First-principles data

When β-KSiH3 is calculated with the RPA on a reaction (on r2SCAN's orbitals, with some energies from r2SCAN) (remark: from its rivals and with the correction of another form of a product), the average E_des for full H2 desorption at the RPA level is 0.59 eV per molecule.